Simulation summary

## Ta2SbS10 (space group P21212)
r2SCAN+D4 results
cell volume: 1460 Å³
number of formula units Z: 4